With r2SCAN+rVV10, we obtain for Tl2MoI6 in R-3 a heat of formation of -0.48 eV atom⁻¹.